DFT results

r²SCAN shifted to the HSE06 gap predicts that Pb$_{3}$UO$_{6}$ (No. 62) has an a-axis refractive index at 589 nm of 2.38, a refractive index at 589 nm for light polarized along b of 2.29 and a n$_{c}$(589 nm) of 2.40.
r²SCAN shifted to the HSE06 gap predicts that RaPb2BrF5 (P4/nmm) has a n$_{⊥c}$ (λ = 589 nm) of 1.95 and a n$_{c}$(589 nm) of 1.90.
r²SCAN+rVV10 shifted to the HSE06 gap predicts that Cs$_{2}$CePuSe$_{4}$ (No. 10) has a refractive index n for 589 nm light polarised almost normal to the a–b plane of 2.11, a n(589 nm) at 24° from the b axis of 2.25 and a refractive index at 589 nm in a direction 24° from the a axis of 2.26.
r²SCAN+U shifted to the HSE06 gap gives MgVSiO$_{5}$ (No. 1) a refractive index at 589 nm nearly normal to the ac plane of 1.90, a refractive index at 589 nm in a direction 8° from the a axis of 1.92 and a refractive index n for 589 nm light polarised at 8° to the c axis of 2.11.
r²SCAN+rVV10 shifted to the HSE06 gap predicts that Cs2PtAs2S6 (P-3) has a n$_{⊥c}$ (λ = 589 nm) of 3.09 and a n$_{c}$(589 nm) of 2.55.
r²SCAN+U+rVV10 shifted to the HSE06 gap gives CsCo$_{2}$SbBr$_{8}$ (No. 148) a n$_{⊥c}$ (λ = 589 nm) of 2.17 and a n$_{c}$(589 nm) of 2.20.
r²SCAN shifted to the HSE06 gap predicts that LiTlUS3 (Cmcm) has an a-axis refractive index at 589 nm of 2.63, a refractive index at 589 nm for light polarized along b of 2.37 and a n$_{c}$(589 nm) of 2.50.
r²SCAN+U shifted to the HSE06 gap gives Zn$_{4}$Mn$_{5}$Te$_{3}$O$_{18}$ (No. 15) a refractive index n for 589 nm light polarised at 8° to the c axis of 2.01, a refractive index nearly perpendicular to (100) at a wavelength of 589 nm of 2.04 and a refractive index at 589 nm for light polarized along b of 2.06.
r²SCAN+rVV10 shifted to the HSE06 gap predicts that RbGaCl$_{4}$ (rubidium tetrachlorogallate) (No. 62) has an a-axis refractive index at 589 nm of 1.67, a refractive index at 589 nm for light polarized along b of 1.66 and a n$_{c}$(589 nm) of 1.66.
r²SCAN shifted to the HSE06 gap predicts that Na$_{3}$Pa$_{2}$TaN$_{6}$ (No. 12) has a refractive index along c* at a wavelength of 589 nm of 2.28, an a-axis refractive index at 589 nm of 2.90 and a refractive index at 589 nm for light polarized along b of 2.91.
r²SCAN+rVV10 shifted to the HSE06 gap predicts that Tl$_{2}$InAt$_{3}$ (No. 71) has an a-axis refractive index at 589 nm of 3.24, a refractive index at 589 nm for light polarized along b of 3.30 and a n$_{c}$(589 nm) of 3.24.
r²SCAN+rVV10 shifted to the HSE06 gap gives USe₂O₇ (P-1) a n(589 nm) at 41° from the b axis of 1.84, a refractive index n for 589 nm light polarised almost normal to the a–b plane of 1.88 and a refractive index at 589 nm in a direction 37° from the a axis of 1.92.
r²SCAN+U shifted to the HSE06 gap predicts that NiPt(BO$_{3}$)$_{2}$ (No. 148) has a n$_{⊥c}$ (λ = 589 nm) of 2.28 and a n$_{c}$(589 nm) of 2.10.
r²SCAN+rVV10 shifted to the HSE06 gap predicts that Rb$_{5}$AsS$_{4}$Cl$_{2}$ (No. 38) has an a-axis refractive index at 589 nm of 1.81, a refractive index at 589 nm for light polarized along b of 1.80 and a n$_{c}$(589 nm) of 1.80.
r²SCAN+U shifted to the HSE06 gap predicts that TlCeMgBr$_{6}$ (No. 163) has a n$_{⊥c}$ (λ = 589 nm) of 1.77 and a n$_{c}$(589 nm) of 1.75.
r²SCAN+U shifted to the HSE06 gap predicts that VO (Pmmn) has an a-axis refractive index at 589 nm of 2.31, a refractive index at 589 nm for light polarized along b of 2.39 and a n$_{c}$(589 nm) of 2.43.
r²SCAN+rVV10 shifted to the HSE06 gap gives C$_{6}$H$_{6}$N$_{2}$O$_{2}$ (No. 14) a refractive index n for 589 nm light polarised at 19° to the c axis of 1.58, a refractive index at 589 nm for light polarized along b of 2.18 and a refractive index at 589 nm in a direction 52° from the a axis of 2.96.
r²SCAN shifted to the HSE06 gap gives GaCrV$_{3}$Se$_{8}$ (No. 160) a n$_{⊥c}$ (λ = 589 nm) of 4.13 and a n$_{c}$(589 nm) of 3.08.
r²SCAN shifted to the HSE06 gap gives Yb(BH4)2 (P42/m) a n$_{⊥c}$ (λ = 589 nm) of 1.83 and a n$_{c}$(589 nm) of 1.87.
r²SCAN+rVV10 shifted to the HSE06 gap predicts that K₂ThBr₆ (P2₁/c) has a refractive index at 589 nm in a direction 4° from the a axis of 1.79, a refractive index at 589 nm for light polarized along b of 1.80 and a refractive index n for 589 nm light polarised almost normal to the a–b plane of 1.81.
r²SCAN+rVV10 shifted to the HSE06 gap predicts that CaIn$_{2}$Te$_{4}$ (No. 66) has an a-axis refractive index at 589 nm of 3.99, a refractive index at 589 nm for light polarized along b of 3.52 and a n$_{c}$(589 nm) of 3.41.
r²SCAN shifted to the HSE06 gap predicts that KYTi$_{2}$O$_{6}$ (No. 15) has a refractive index n for 589 nm light polarised at 31° to the c axis of 1.86, a refractive index at 589 nm in a direction 47° from the a axis of 1.90 and a refractive index at 589 nm for light polarized along b of 1.93.
r²SCAN shifted to the HSE06 gap gives Ni(IO$_{3}$)$_{2}$ (nickel(II) iodate) (No. 4) a refractive index at 589 nm for light polarized along b of 1.92, a refractive index at 589 nm in a direction 13° from the a axis of 2.12 and a refractive index n for 589 nm light polarised at 14° to the c axis of 2.13.
r²SCAN shifted to the HSE06 gap predicts that Ba$_{4}$GaIr$_{2}$O$_{10}$ (No. 36) has an a-axis refractive index at 589 nm of 1.56, a refractive index at 589 nm for light polarized along b of 2.22 and a n$_{c}$(589 nm) of 1.98.